PET-MAD-S 1.6 (machine-learned potential) gives Sr2NI [R-3m] a cell volume (hexagonal axes, 12 atoms) of 324.6 Å³.
HSE06 gives HfAl5 [Cmmm] a cell volume of 202.9 Å³, a number of formula units Z of 2 and a volume per atom of 16.91 Å³.
r²SCAN+rVV10 predicts that SbAs [R-3m, no. 166] has a cell volume (hexagonal axes, 24 atoms) of 625.9 Å³.
r²SCAN+U predicts that Cu₂FeSbO₆ [Ibca, no. 73] has a cell volume of 878.4 Å³, a number of formula units Z of 8 and a volume per atom of 10.98 Å³.
r²SCAN+rVV10 predicts that TeO₂ [P2₁2₁2₁, no. 19] has a cell volume (Z = 4) of 181.7 Å³.
PBEsol gives wurtzite LiF [P63mc] a cell volume (4 atoms) of 39.90 Å³.
r2SCAN predicts that MgIr₅Zn₆ [Immm, no. 71] has a cell volume (24 atoms) of 331.2 Å³ and a volume per atom of 13.80 Å³.
PBE gives cubic CaRuO₃ [Pm-3m, no. 221] a cell volume (5 atoms) of 60.23 Å³.
r²SCAN+D3(BJ) gives SnPt₂SSe₅ [P3m1, no. 156] a cell volume (9 atoms) of 200.9 Å³ and a volume per atom of 22.32 Å³.
r²SCAN+rVV10 gives CuInIBr₃ [P1, no. 1] a cell volume of 190.7 Å³ and a number of atoms in the cell of 6.
MS2 gives InGa₂P₂Sb [Imm2, no. 44] a cell volume of 293.7 Å³ and a number of formula units Z of 2.
HSE06 predicts that Rb₂SeCl₆ [Fm-3m, no. 225] has a cell volume (Z = 4) of 1066 Å³ and a volume per atom of 29.62 Å³.
r2SCAN gives TlWCl₅ [C2/m, no. 12] a cell volume of 374.8 Å³ and a number of atoms in the cell of 14.
PET-OMAD-S (machine-learned potential) predicts that Ba₂AuO₂Br [R-3m, no. 166] has a cell volume (hexagonal axes) of 476.7 Å³ and a number of atoms in the cell of 18.
r²SCAN+rVV10 predicts that Ag₂InGaTe₂Se₂ [C2, no. 5] has a cell volume of 462.4 Å³, a number of formula units Z of 2 and a volume per atom of 28.90 Å³.
HSE06 predicts that demicheleite-(Cl) (BiSCl) [Pnma] has a cell volume of 339.6 Å³ and a number of atoms in the cell of 12.
r2SCAN predicts that Na3MoF6 [P21/c] has a cell volume (Z = 2) of 261.2 Å³ and a volume per atom of 13.06 Å³.
r²SCAN+rVV10 predicts that K₂CaSc₂S₅ [R3m, no. 160] has a cell volume (hexagonal axes, 30 atoms) of 690.0 Å³.
PBEsol gives V₃IrRh [Cmmm, no. 65] a cell volume of 265.3 Å³, a number of formula units Z of 4 and a volume per atom of 13.27 Å³.
r2SCAN predicts that RuSb3 [Im-3] has a cell volume of 811.5 Å³, a number of formula units Z of 8 and a volume per atom of 25.36 Å³.
PET-OMat-S (machine-learned potential) predicts that LaLuAl2O6 [I-42m] has a cell volume (Z = 2) of 211.8 Å³.
r2SCAN predicts that HfNbSi2 [Pmc21] has a cell volume (Z = 2) of 128.9 Å³.
HSE06+D3 predicts that RaSnS₃ [Pnma, no. 62] has a cell volume (20 atoms) of 490.6 Å³ and a volume per atom of 24.53 Å³.
r²SCANh predicts that Li₂SiF₆ [P312, no. 149] has a cell volume (Z = 1) of 86.58 Å³.